Computed values

At the PET-OMat-S (machine-learned potential) level, CsYCl2Br2 (R3m) (remark: without LO-TO splitting) shows a highest-frequency Γ mode without LO–TO splitting of 239 1/cm.
According to r²SCAN+rVV10, orthorhombic intermetallic Y5AlBi2 (Pbam) has a principal EFG component V$_{zz}$ at the Al site of 3.47 ×10²¹ V/m², an Al quadrupolar asymmetry parameter η$_{Q}$ of 0.53, a magnitude of the Al quadrupole coupling constant of 12.3 MHz, a highest NQR transition frequency for Al of 3.51 MHz, a principal EFG component V$_{zz}$ at the Bi site of 6.49 ×10²¹ V/m² and a Bi quadrupolar asymmetry parameter η$_{Q}$ of 0.27.
According to HLE17, a neutral Zn vacancy (site 4 of 5) in MgZn7SSe7 (Cm) (32-atom cell) has a highest spin magnetic moment among all atomic sites of 0.355 μB.
At the r2SCAN level, Hf$_{2}$TiPd$_{4}$Sb$_{4}$ (Pm) shows a distance between the nearest palladium and antimony atoms of 2.61 Å, a distance between the nearest titanium and antimony atoms of 2.72 Å and a distance between the nearest hafnium and palladium atoms of 2.92 Å.